Crystal; Method; Remark; Calculated band gap of the slab [eV]
a-SiO₂/mostly crystalline HfO₂ interface with a 75/25 Sn/Al mixed-oxide layer; r2SCAN with HSE06's opening; a learned potential made the glass; 3.709